DFT results

formula; space group; theory; remark; result
PbCuAs2O7; P2_1/c; r2SCAN+U; -; "lead 6s occupation number per atom 1.9; Pb 6s-band center vs. VBM (occupied states) -4.81 eV; lead 6p occupation number per atom 0.8; Pb 6p-band center vs. VBM (occupied states) -3.24 eV; copper 3d occupation number per atom 9.2; Cu 3d-band center vs. VBM (occupied states) -3.14 eV"
lead disulfide; Pa-3; r2SCAN+rVV10; -; "electric field gradient V_zz at Pb 1.01 ×10²¹ V/m²; asymmetry parameter of the electric field gradient at Pb 0.00; electric field gradient V_zz at S 23.5 ×10²¹ V/m²; asymmetry parameter of the electric field gradient at S 0.00; magnitude of the S quadrupole coupling constant 39.4 MHz; frequency of the uppermost S NQR line 19.7 MHz"
V3O4; I4/mmm; rVV10; doubtful; "average DOS within approximately ±0.2 eV of the Fermi level 0.875 states/eV per atom; spin polarization ratio near the Fermi energy 29.34 %; maximum local spin moment 1.534 μB"
V2C on H-terminated diamond(001); -; r²SCAN; -; interface energy 2.66 J m-2